DFT results

formula  symmetry  system  theory  remark  result  experiment
monoclinic Rb₂PuI₂Br₄  C2/m  -  r²SCAN+rVV10  -  volume 38 Å³ per atom  -
cubic platinum(IV) oxide (PtO₂)  Pa3̄  -  r²SCAN  -  energy above hull 54 meV/atom; cohesive energy 4.36 eV/atom; density 12.67 g/cm³; formation energy with spin-orbit coupling -0.599 eV/atom  PtO2 (P-3m1): density = 10.2 g/cm³; PtO2 (phase not stated): formation enthalpy = -134 kJ/mol (298 K)
triclinic C₉H₁₂N₂O₆  P1  -  r²SCAN+rVV10  -  hole mass (at 6° from a) 9.6 m_e; hole mass (at 9° from the normal to the ac plane) 21 m_e  -
MgGe2O5  C2/c  -  r²SCAN shifted to the HSE06 gap  -  onset of direct absorption at 1 per μm 4.77 eV; computed onset above band gap 0.35 eV; onset of direct absorption at 10 per μm 5.92 eV; direct absorption at 589 nm 0.00 per μm; efficiency of an ideal solar cell 0.5 μm thick by direct absorption 0.0 %  -
hexagonal SrIr₃Cu₂  P6/mmm  -  r²SCAN  -  states at the Fermi level per eV per atom of its element (Sr 4d) 0.10; states at the Fermi level per eV per atom of its element (Ir 5d) 1.04; states at the Fermi level per eV per atom of its element (Cu 3d) 0.21  -
BiMg2CrO6  Cmcm  -  r²SCAN+U  -  gap slope with pressure -15.1 meV/GPa; computed gap slope with log volume 1.27 eV; computed least direct gap slope with log volume 0.98 eV; log moment slope with log volume 0.17; hydrostatic bulk modulus 84.0 GPa  -
PbTcCl6  C2/m  -  r²SCAN+rVV10  -  Neel temperature 37 K; mean field temperature 52 K; Curie Weiss temperature -58 K; magnon bandwidth 9.2 meV; fastest magnon speed 6.8 km/s; slowest magnon speed 3.2 km/s  -
monoclinic Rb₂Y₂PaSe₆  C2/m  -  r²SCAN+rVV10  -  magnetic moment 0.1 μB per atom  -
trigonal Zn₂SeS  P3m1  H interstitial (Hᵢ)  HSE  -  transition level above valence band (+1/-1) 1.78 eV; transition level below conduction band (+1/-1) 0.88 eV  -
orthorhombic Zr₂Fe₈SiGe₃  Amm2  -  MACE-MPA-0 (machine-learned potential)  -  volume 13 Å³ per atom  -
monoclinic Cs₃Ba₂NpS₆  C2/m  -  r²SCAN+rVV10  -  electron density of states mass 7.3 m_e; effective density of conduction states at 300 K 4.9e+20 per cm³; distance to the next conduction band of its spin 0.00 eV; hole mass 10 m_e; hole density of states mass 9.2 m_e; effective density of valence states at 300 K 7e+20 per cm³  -
orthorhombic La₄AgSn₈  Pmm2  -  r²SCAN  -  field gradient Vzz (Ag) 0.85 ×10²¹ V/m²; field gradient's asymmetry (Ag) 0.08  -
Pm-3m YbIn(100) on P4/nmm CuMnAs(001)  -  -  r²SCAN+rVV10  -  work of separation 2.85 J/m²; shortest distance across 2.66 Å; contact potential -0.573 eV  -
monoclinic FePt₃Zn  C2/c  -  r²SCAN  -  elastic constant (C44) 70.2 GPa; elastic constant (C55) 72.1 GPa; elastic constant (C66) 80.4 GPa; elastic constant (C15) 29.3 GPa; elastic constant (C25) -35.3 GPa; elastic constant (C35) 18.9 GPa  -
tetragonal AgAu₇Ga₂Sn₂  I4/mmm  -  r²SCAN  -  reflectance (450 nm) 73 %; reflectance (550 nm) 79 %; reflectance (633 nm) 79 %; reflectance (650 nm) 79 %  -
cubic Pd₂AuZn  Fm3̄m  -  r²SCAN  -  states at the Fermi level 0.25 per eV per atom  -
orthorhombic Zr₆NbRh₅  Immm  -  r²SCAN  -  reflectance (450 nm) 52 %; reflectance (550 nm) 56 %; reflectance (633 nm) 61 %; reflectance (650 nm) 62 %  -
Cs2NaTlF6  Fm-3m  -  HSE  -  computed band gap 5.7 eV  -
MnSn4Te2Se3  Cm  -  r²SCAN  doubtful: the gap is so narrow that the bands may be inverted  hole mass (harmonic mean over directions) 0.213 m_e  -
orthorhombic NiTiS₂  Pnma  -  r²SCAN  -  mean Bader basin volume (Ni) 11.2 Å³; mean Bader basin volume (Ti) 9.2 Å³; mean Bader basin volume (S) 20.4 Å³  -
orthorhombic Ba₄GaGe₃  Pmm2  -  r²SCAN  -  elastic constant (C44) 16.7 GPa; elastic constant (C55) 12.0 GPa; elastic constant (C66) 35.7 GPa  -
rhombohedral Pm₅Sm₃N₈  R3̄m  -  r²SCAN  4f levels left out  computed least direct gap 0.16 eV  -
trigonal SrYPt₂Ga₂  P3̄m1  -  r²SCAN  -  states at Fermi level with spin-orbit coupling 0.44 per eV per atom  -
a-AlHfO (atomic ratio Al:Hf:O = 25:12.5:62.5)  -  C interstitial (Cᵢ), site-averaged  HSE  this method failed its lab check; a learned potential made the glass  transition level above valence band (+4/+3) 3.28 eV; transition level below conduction band (+4/+3) 2.45 eV; transition level above valence band (+3/+2) 1.67 eV; transition level below conduction band (+3/+2) 4.06 eV; transition level above valence band (+2/+1) 3.73 eV; transition level below conduction band (+2/+1) 2.00 eV  -
2H-tungsten diselenide  -  Al-for-W substitution (Al_{W})  HSE  further charges may be stable  transition level above valence band (0/-1) 0.56 eV; transition level below conduction band (0/-1) 0.96 eV  -
trigonal erbium oxyselenide (Er₂O₂Se)  P3̄m1  -  r²SCAN  -  bulk over shear modulus 1.74; longitudinal sound speed 5.02 km/s; transverse sound speed 2.86 km/s; mean sound speed 3.18 km/s; Debye temperature 371 K; minimum lattice thermal conductivity 0.92 W/(m K)  -
orthorhombic HgCdOSe  Pca2₁  -  r²SCAN + spin-orbit coupling  The undoped crystal's own electrons and holes change the coefficient by 10 μV/K or more up to 10²⁰ per cm³ at 300 K, up to 10²¹ at 600 K and up to 10²¹ at 900 K, and the second set's often at heavier doping and lower temperature too. Those values, of which some even have their sign reversed, hang on the overlap, and on giving electrons and holes the same relaxation time. r2SCAN can close a real gap. HSE06 gives these bands a gap of 0.16 eV  undoped Seebeck coefficient with scattering by density of states (300 K) -37 μV/K; undoped Seebeck coefficient with scattering by density of states (600 K) -31 μV/K; undoped Seebeck coefficient with scattering by density of states (900 K) -29 μV/K  -
TiTaMo2Ge2  P4mm  -  GGA-PBEsol  -  lowest optical phonon at the zone centre (negative if imaginary) 95.18 cm⁻¹  -
NaY(PO4)F  C2/m  S on F's site, in the growth that favours it most  r²SCAN with HSE06 band edges  further charges may be stable  formation energy with Fermi level at valence band top (charge +3) -2.67 eV; formation energy with Fermi level at valence band top (charge +2) -1.29 eV; formation energy with Fermi level at valence band top (charge 0) 3.03 eV; formation energy with Fermi level at valence band top (charge -1) 6.34 eV  -
orthorhombic Mg₂SbAs₃  Cmc2₁  -  r²SCAN  -  volume 28 Å³ per atom  -
NbRhGe  Pnma  electrons  r²SCAN + spin-orbit coupling  The undoped crystal's own electrons and holes change the coefficient by 10 μV/K or more up to 10²¹ per cm³ at 300 K, up to 10²¹ at 600 K and up to 10²¹ at 900 K, and the second set's often at heavier doping and lower temperature too. Those values, of which some even have their sign reversed, hang on the overlap, and on giving electrons and holes the same relaxation time. HSE06 gives these bands no gap  highest power factor over relaxation time (300 K) 0.80 ×10¹⁰ W/(m K² s); highest power factor over relaxation time (600 K) 0.78 ×10¹⁰ W/(m K² s); highest power factor over relaxation time (900 K) 0.58 ×10¹⁰ W/(m K² s)  -
monoclinic Na₂YScS₄  P2/m  -  r²SCAN  -  electron density of states mass 1.2 m_e; effective density of conduction states at 300 K 3.2e+19 per cm³; distance to the next conduction band 0.08 eV; hole mass 0.88 m_e; hole density of states mass 1.6 m_e; effective density of valence states at 300 K 4.9e+19 per cm³  -